{"formula": "Ca2CrN2", "sg": "C2/m, No. 12", "xc": "r2SCAN meta-GGA", "cell volume V (Z = 4) [Å³]": 309.3}
{"formula": "Y6NiPt", "sg": "Pmc2_1, No. 26", "xc": "r2SCAN meta-GGA", "volume of the unit cell [Å³]": 438.7, "number of formula units Z": 2, "volume per atom [Å³]": 27.42}
{"formula": "Au3SeF", "sg": "P1", "xc": "r2SCAN+rVV10", "volume of the unit cell [Å³]": 380.8, "number of atoms in the cell": 20}
{"formula": "MgZr2SnO6", "sg": "Ibca", "xc": "r2SCAN+rVV10", "volume of the conventional unit cell [Å³]": 1078, "number of atoms in the cell": 80, "volume per atom [Å³]": 13.47}
{"formula": "TlAgS", "sg": "C2/m", "xc": "optB86b-vdW", "cell volume [Å³]": 602.2, "number of formula units Z": 8}
{"formula": "V2CrMn3", "sg": "R-3m, No. 166", "xc": "DFT (PBEsol)", "cell volume V (hexagonal axes, 18 atoms) [Å³]": 208.4, "volume per atom [Å³]": 11.58}
{"formula": "Cd2InAsS2", "sg": "Cmc21", "xc": "r2SCAN+rVV10", "unit cell volume (24 atoms) [Å³]": 625.9}
{"formula": "Ba2WO5", "sg": "Pnma, No. 62", "xc": "HSE06 hybrid DFT", "cell volume V (Z = 4) [Å³]": 491.5}
{"formula": "Ca3S5O", "sg": "Imm2, No. 44", "xc": "DFT (PBEsol)", "unit-cell volume (Z = 2) [Å³]": 389.3}
{"formula": "YLuO3", "sg": "P3m1, No. 156", "xc": "r2SCAN meta-GGA", "conventional cell volume (Z = 1) [Å³]": 64.71}
{"formula": "Ba3InS4Cl", "sg": "I4/mcm, No. 140", "xc": "r2SCAN meta-GGA", "unit-cell volume (Z = 4) [Å³]": 1025, "volume per atom [Å³]": 28.46}
{"formula": "HfNb2Zn6", "sg": "R-3m, No. 166", "xc": "r2SCAN meta-GGA", "conventional cell volume (hexagonal axes) [Å³]": 421.7, "number of atoms in the cell": 27}
{"formula": "ScGe2BiTe5", "sg": "P3m1, No. 156", "xc": "r2SCAN+rVV10", "conventional cell volume [Å³]": 266.9, "number of formula units Z": 1}
{"formula": "CoPdGa", "sg": "Pnma, No. 62", "xc": "r2SCAN meta-GGA", "unit cell volume (12 atoms) [Å³]": 162.0}
{"formula": "Ta3Nb3C4", "sg": "P3m1, No. 156", "xc": "MACE-MPA-0 (machine-learned potential)", "volume of the unit cell (20 atoms) [Å³]": 258.1, "volume per atom [Å³]": 12.91}
{"formula": "FeInTeO6", "sg": "P4_2nm, No. 102", "xc": "r2SCAN+U", "unit-cell volume (Z = 2) [Å³]": 208.6}
{"formula": "Y2InCu", "sg": "P4/mmm, No. 123", "xc": "SevenNet-l3i5 (machine-learned potential)", "volume of the conventional unit cell [Å³]": 97.98, "number of atoms in the cell": 4}
{"formula": "Ni3In2Te2", "sg": "C2/m, No. 12", "xc": "vdW-DF-C09", "unit cell volume (Z = 2) [Å³]": 269.7}
{"formula": "PbCdSn2Te4", "sg": "P2/m, No. 10", "xc": "DFT (PBEsol)", "volume of the conventional unit cell [Å³]": 245.2, "number of formula units Z": 1, "volume per atom [Å³]": 30.65}
{"formula": "LaIrSbO", "sg": "P4/nmm, No. 129", "xc": "r2SCAN meta-GGA", "unit cell volume [Å³]": 160.8, "number of atoms in the cell": 8}
{"formula": "Ba4Co3F14", "sg": "P-62m, No. 189", "xc": "PBE+U", "unit-cell volume [Å³]": 336.2, "number of atoms in the cell": 21}
{"formula": "Ba2PuO2(AsO4)2", "sg": "C2/m, No. 12", "xc": "r2SCAN meta-GGA", "unit cell volume (Z = 2) [Å³]": 499.8, "volume per atom [Å³]": 16.66}
{"formula": "CsYCdS3", "sg": "Cmcm", "xc": "r2SCAN+rVV10", "unit cell volume [Å³]": 676.1, "number of atoms in the cell": 24}
{"formula": "Si2GeGa", "sg": "Cm, No. 8", "xc": "r2SCAN meta-GGA", "volume of the conventional unit cell (8 atoms) [Å³]": 155.2}